Calculated properties

1. MgZnSe2 (I-42d, no. 122): r²SCAN+rVV10 vibrational entropy (50 K) 17.6 J/(mol K), vibrational entropy (100 K) 49.2 J/(mol K), vibrational entropy (200 K) 100.8 J/(mol K), vibrational entropy (298 K) 136.4 J/(mol K), vibrational entropy (600 K) 203.6 J/(mol K), vibrational entropy (1000 K) 254.0 J/(mol K)
2. α-technetium trichloride (TcCl3): r²SCAN+rVV10 vibrational entropy (50 K) 14.0 J/(mol K), vibrational entropy (100 K) 39.2 J/(mol K), vibrational entropy (200 K) 86.0 J/(mol K), vibrational entropy (298 K) 120.4 J/(mol K), vibrational entropy (600 K) 186.4 J/(mol K), vibrational entropy (1000 K) 236.4 J/(mol K)
3. lithium tetraborate (Li2B4O7) (I4_1cd, no. 110): r2SCAN meta-GGA vibrational entropy (50 K) 6 J/(mol K), vibrational entropy (100 K) 26 J/(mol K), vibrational entropy (200 K) 82 J/(mol K), vibrational entropy (298 K) 139 J/(mol K), vibrational entropy (600 K) 291 J/(mol K), vibrational entropy (1000 K) 434 J/(mol K) [experiment: standard entropy 158 J/(mol K) (tetragonal)]
4. Hf(SO4)2·4H2O (Fddd, no. 70): r²SCAN+rVV10 vibrational entropy (50 K) 23 J/(mol K), vibrational entropy (100 K) 78 J/(mol K), vibrational entropy (200 K) 193 J/(mol K), vibrational entropy (298 K) 297 J/(mol K), vibrational entropy (600 K) 550 J/(mol K), vibrational entropy (1000 K) 780 J/(mol K)